Computed values

| compound | symmetry | method | largest principal refractive index in the long-wavelength limit | effective single-oscillator energy [eV] |
|---|---|---|---|---|
| SrPbGeO4 | P2_12_12_1 | r2SCAN with the gap of HSE06, with independent particles | 1.97 | 8.3 |